DFT results

DFT-PBE predicts that Hf2NbV6 in P-3m1 has a total spin moment of 0.00 μB per formula unit.